## ErAgF4 [P4/mmm]
DFT (r2SCAN) results
unit cell volume: 83.28 Å³
number of formula units Z: 1

## Ho4Ga2AlSi2 [C2/m]
DFT (r2SCAN) results
unit cell volume: 382.9 Å³
number of atoms in the cell: 18
volume per atom: 21.27 Å³

## MnBe12 [I4/mmm, tetragonal]
r²SCAN+rVV10 results
unit cell volume (Z = 2): 213.7 Å³

## Rb4RuO4 [C2/m, monoclinic]
MACE-MPA-0+D3(BJ) (machine-learned potential) results
unit cell volume (18 atoms): 384.3 Å³
volume per atom: 21.35 Å³

## MgCdZn2O4 [Amm2]
DFT-PBEsol results
unit cell volume: 215.4 Å³
number of formula units Z: 2

## sodium octafluoroprotactinate [I4/mmm, tetragonal]
DFT (r2SCAN) results
unit-cell volume (24 atoms): 318.0 Å³
volume per atom: 13.25 Å³

## MnCoP8 [P-1, triclinic]
DFT (r2SCAN) results
unit-cell volume: 145.8 Å³
number of formula units Z: 1
volume per atom: 14.58 Å³

## VCr2 [Cmcm, orthorhombic]
DFT-PBEsol results
conventional cell volume (Z = 4): 139.6 Å³

## ordered TaSi0.5Ge1.5 [Amm2, orthorhombic]
DFT-PBEsol results
cell volume V (12 atoms): 186.0 Å³
volume per atom: 15.50 Å³

## La5V12Al14 [P-4m2, tetragonal]
DFT (r2SCAN) results
unit cell volume: 586.8 Å³
number of formula units Z: 1
volume per atom: 18.93 Å³

## MnCo4Ni3 [P-4m2]
MEAM (force field) results
conventional cell volume: 89.25 Å³
number of formula units Z: 1

## ordered CuGaTe1.5S0.5 [C2, monoclinic]
r²SCAN+rVV10 results
unit cell volume: 392.5 Å³
number of atoms in the cell: 16